{"formula": "Nb₃RuS₆", "sg": "#182", "xc": "r2SCAN", "energy above hull (E_hull) [meV/atom]": 0.0, "crystal binding energy relative to isolated atoms [eV/atom]": 5.52, "total density of states (TDOS) at EF [per eV per atom]": 0.26, "bare Sommerfeld coefficient [mJ/(mol K²)]": 6.0, "calculated density [g/cm3]": 5.49}
{"formula": "AlCr₂W", "sg": "#44", "xc": "r2SCAN", "energy above hull (E_hull) [meV/atom]": 110, "crystal binding energy relative to isolated atoms [eV/atom]": 4.65, "total density of states (TDOS) at EF [per eV per atom]": 0.03, "bare Sommerfeld coefficient [mJ/(mol K²)]": 0.32, "calculated density [g/cm3]": 9.48, "ΔEf with SOC [eV/atom]": -0.006}
{"formula": "Al₂Pd", "sg": "#225", "xc": "r2SCAN, harmonic, at constant volume", "isochoric heat capacity at 298 K from r2SCAN harmonic lattice dynamics [J/(mol K)]": 68.4}
{"formula": "Sn₂Co₂LaB", "sg": "#123", "case": "at the lattice parameters of LaCo₂Ga₂B", "xc": "PBEsol+DMFT", "electronic specific-heat coefficient γ [mJ/(mol K²)]": 17.064}
{"formula": "beta-MnB", "case": "+1.5% strain along the [010] axis, no transverse cell relaxation", "xc": "PBEsol+DMFT", "electronic specific-heat coefficient γ [mJ/(mol K²)]": 24.66, "experiment": "unstrained MnB (Pnma): Sommerfeld coefficient = 5.48 mJ/(mol K²)"}
{"formula": "Ga₂WTi₃", "sg": "#123", "xc": "r2SCAN", "energy above hull (E_hull) [meV/atom]": 42, "crystal binding energy relative to isolated atoms [eV/atom]": 5.00, "total density of states (TDOS) at EF [per eV per atom]": 0.44, "bare Sommerfeld coefficient [mJ/(mol K²)]": 6.24, "calculated density [g/cm3]": 8.19, "ΔEf with SOC [eV/atom]": -0.380}
{"formula": "TiZr₂Ba₃O₉", "sg": "#164", "xc": "r2SCAN", "heat capacity at constant volume (50 K) [J/(mol K)]": 61, "heat capacity at constant volume (100 K) [J/(mol K)]": 153, "heat capacity at constant volume (200 K) [J/(mol K)]": 262, "heat capacity at constant volume (298 K) [J/(mol K)]": 310, "heat capacity at constant volume (600 K) [J/(mol K)]": 356, "heat capacity at constant volume (1000 K) [J/(mol K)]": 368}
{"formula": "AuSrSi₃", "sg": "#107", "xc": "r2SCAN", "phonon contribution to the entropy (T = 50 K) [J/(mol K)]": 17.0, "phonon contribution to the entropy (T = 100 K) [J/(mol K)]": 52.5, "phonon contribution to the entropy (T = 200 K) [J/(mol K)]": 114.5, "phonon contribution to the entropy (T = 298 K) [J/(mol K)]": 158.0, "phonon contribution to the entropy (T = 600 K) [J/(mol K)]": 241.5, "phonon contribution to the entropy (T = 1000 K) [J/(mol K)]": 304.5}
{"formula": "ScZn2In", "sg": "P4/mmm", "xc": "r2SCAN", "energy above hull (E_hull) [meV/atom]": 51, "crystal binding energy relative to isolated atoms [eV/atom]": 2.67, "total density of states (TDOS) at EF [per eV per atom]": 0.58, "bare Sommerfeld coefficient [mJ/(mol K²)]": 5.44, "calculated density [g/cm3]": 6.60}
{"formula": "Hf₅Sc₃", "sg": "#25", "xc": "r2SCAN", "energy above hull (E_hull) [meV/atom]": 16, "crystal binding energy relative to isolated atoms [eV/atom]": 5.48, "total density of states (TDOS) at EF [per eV per atom]": 0.87, "bare Sommerfeld coefficient [mJ/(mol K²)]": 16.48, "calculated density [g/cm3]": 9.25, "ΔEf with SOC [eV/atom]": 0.009}
{"formula": "InCu₂F₈", "sg": "#97", "xc": "r2SCAN", "energy above hull (E_hull) [meV/atom]": 93, "crystal binding energy relative to isolated atoms [eV/atom]": 3.60, "total density of states (TDOS) at EF [per eV per atom]": 0.42, "bare Sommerfeld coefficient [mJ/(mol K²)]": 10.9, "calculated density [g/cm3]": 4.84}
{"formula": "amorphous Si76B24 oxynitride with 5% N", "xc": "r2SCAN+rVV10", "remark": "a learned potential made the glass", "phonon entropy Sph (T = 300 K) [k_B per atom]": 1.61, "zero-point energy (ZPE) [meV/atom]": 111}
{"formula": "Pt₈Ba₂Ge", "sg": "#38", "xc": "r2SCAN", "energy above hull (E_hull) [meV/atom]": 0.0, "crystal binding energy relative to isolated atoms [eV/atom]": 5.52, "total density of states (TDOS) at EF [per eV per atom]": 0.45, "bare Sommerfeld coefficient [mJ/(mol K²)]": 11.7, "calculated density [g/cm3]": 14.52, "ΔEf with SOC [eV/atom]": -0.628}
{"formula": "AgFeP", "sg": "P4/nmm", "case": "at 1.5 GPa", "xc": "PBEsol+DMFT", "electronic specific-heat coefficient γ [mJ/(mol K²)]": 2.658}
{"formula": "IrMnCsH₆", "sg": "#198", "xc": "PET-OMat, harmonic, at constant volume, on a structure that the potential relaxed and DFT didn't", "lattice specific heat Cv at 298 K (harmonic phonons, ML potential) [J/(mol K)]": 117.0}
{"formula": "Ru₆WSc₅", "sg": "#65", "xc": "r2SCAN, harmonic", "upper-to-lower edge frequency ratio of the lowest phonon band gap (r2SCAN, 1 if no gap)": 1, "zero-point energy (r2SCAN) [meV/atom]": 35.5, "r2SCAN phonon entropy Sph(298 K) [J/(mol K)]": 354}